DFT results

crystal & symmetry & theory & cell volume V [Å³] & number of formula units Z \\
\hline
Cd4BeSeTe4 & Imm2 & PET-OMat-S (machine-learned potential) & 638.8 & 2 \\